Simulation summary

barium europium uranium oxide Ba2EuUO6 (P21/c, #14) / DFT-r2SCAN / maximum ρλ over the transport axes 410 ×10⁻¹⁶ Ω m² / degree of transport spin polarisation 100 %
Fe2Co3Al (Cmmm) / DFT-r2SCAN / maximum ρλ over the transport axes 16.5 ×10⁻¹⁶ Ω m² / degree of transport spin polarisation 100 %
Pd-Au-Zn compound Pd6AuZn (C2/m, #12) / DFT-r2SCAN / maximum ρλ over the transport axes 16.3 ×10⁻¹⁶ Ω m²
Pd-Cu-Zn compound Pd6CuZn5 (Cmmm, #65) / DFT-r2SCAN / maximum ρλ over the transport axes 17.2 ×10⁻¹⁶ Ω m²
Co-Ru-Al compound CoRuAl2 (P4/mmm, #123) / DFT-r2SCAN / maximum ρλ over the transport axes 14.7 ×10⁻¹⁶ Ω m²
cesium neptunium iridium oxide Cs2NpIr3O12 (R-3m, #166) / DFT-r2SCAN / maximum ρλ over the transport axes 111 ×10⁻¹⁶ Ω m² / degree of transport spin polarisation 9 %
zirconium tantalum carbide ZrTa5C5 (C2/m, #12) / DFT-r2SCAN / maximum ρλ over the transport axes 20.9 ×10⁻¹⁶ Ω m²
yttrium nickel iron oxide Y2NiFeO6 (P21/c, #14) / r2SCAN+U / maximum ρλ over the transport axes 65.8 ×10⁻¹⁶ Ω m² / degree of transport spin polarisation 100 %
La-Cu-Al compound La2CuAl (Imm2, #44) / DFT-r2SCAN / maximum ρλ over the transport axes 18.4 ×10⁻¹⁶ Ω m²
HfCuGe (P63/mmc) / DFT-r2SCAN / maximum ρλ over the transport axes 21.7 ×10⁻¹⁶ Ω m²
CrB-type ScSi / DFT-r2SCAN / maximum ρλ over the transport axes 41.7 ×10⁻¹⁶ Ω m²
YZrCu4Si4 (P4/mmm) / DFT-r2SCAN / maximum ρλ over the transport axes 21.1 ×10⁻¹⁶ Ω m²
barium palladium sulfide Ba6Pd2S (P21/c, #14) / DFT-r2SCAN / maximum ρλ over the transport axes 76.7 ×10⁻¹⁶ Ω m²
lanthanum palladium gallium germanide LaPdGa3Ge (I4mm, #107) / DFT-r2SCAN / maximum ρλ over the transport axes 44.2 ×10⁻¹⁶ Ω m²
LiBaAgAs2 (I-4m2) / DFT-r2SCAN / maximum ρλ over the transport axes 131 ×10⁻¹⁶ Ω m²
palladium ruthenium oxide PdRuO4 (Cmmm, #65) / DFT-r2SCAN / maximum ρλ over the transport axes 32.2 ×10⁻¹⁶ Ω m²
copper telluride Cu3Te2 (P-421m, #113) / DFT-r2SCAN / maximum ρλ over the transport axes 22.9 ×10⁻¹⁶ Ω m²
Sc-Nb-Mn compound ScNb4Mn5 (P4/mmm, #123) / DFT-r2SCAN / maximum ρλ over the transport axes 41.9 ×10⁻¹⁶ Ω m² / degree of transport spin polarisation 9 %
calcium manganese rhodium germanide Ca2MnRh4Ge3 (P-4m2, #115) / DFT-r2SCAN / maximum ρλ over the transport axes 27.5 ×10⁻¹⁶ Ω m²
Mg-Ag-Zn compound Mg2Ag3Zn3 (Pmmm, #47) / DFT-r2SCAN / maximum ρλ over the transport axes 10.8 ×10⁻¹⁶ Ω m²
TiVCr (Amm2) / DFT-r2SCAN / maximum ρλ over the transport axes 26.5 ×10⁻¹⁶ Ω m²
Cr2MnAl (Immm) / DFT-r2SCAN / maximum ρλ over the transport axes 24.8 ×10⁻¹⁶ Ω m²
Sc-Ta-Mn compound ScTa2Mn9 (R-3m, #166) / DFT-r2SCAN / maximum ρλ over the transport axes 49.7 ×10⁻¹⁶ Ω m²
strontium aluminum fluoride SrAlF6 (R-3m, #166) / DFT-r2SCAN / maximum ρλ over the transport axes 156 ×10⁻¹⁶ Ω m² / degree of transport spin polarisation -100 %